Simulation summary

- ZrSiC2 (R3m, rhombohedral): PBEsol electron effective mass 0.50 electron masses
- lithium hexafluorozirconate (C2/c, monoclinic), temperature: 300: r2SCAN lattice thermal conductivity in its best direction at 300 K by the Boltzmann equation in r2SCAN 2.69 W/(m K), mean lattice thermal conductivity with one isotope of each element at 300 K by the Boltzmann equation in r2SCAN 2.21 W/(m K), share of the heat-carrying phonons' scattering that is by four-phonon collisions at 300 K by the Boltzmann equation in r2SCAN 12 %, free path beyond which half of the heat is carried at 300 K by the Boltzmann equation in r2SCAN 7.1 nm